DFT results

formula & space group & method & result \\
\hline
Ti2Co3Sn2 & R-3m & DFT (r2SCAN) & cell volume V (hexagonal axes, Z = 6) 634.2 Å³ \\
B11 TiAu & - & r2SCAN+D4 & cell volume V (Z = 2) 66.80 Å³ \\
TaSbO & P2_1/c & DFT-PBEsol & cell volume V (12 atoms) 208.7 Å³; volume per atom 17.39 Å³ \\
Fe2CoNi9 & P4/mmm & DFT-PBEsol & cell volume V (Z = 1) 126.3 Å³ \\